{"compound": "SrRhH3", "space_group": "Pm-3m", "method": "linear response in r²SCAN", "electron-phonon coupling λ in r2SCAN": 0.22}
{"compound": "S2O3Br3Cl", "space_group": "P-1", "method": "r²SCAN+D4", "density [g/cm³]": 2.98}
{"compound": "ordered Si0.5Ge2.5N4", "space_group": "Pm", "system": "neutral H at an interstitial site, 28 atoms per supercell", "method": "DFT (LDA)", "largest shift of a host atom [Å]": 0.373}
{"compound": "CoOsP6", "space_group": "C2/m", "method": "DFT-PBE", "density [g/cm³]": 5.82, "energy above competing phases [meV/atom]": 86, "cohesive energy [eV/atom]": 4.71, "states at Fermi level [per eV per atom]": 0.36}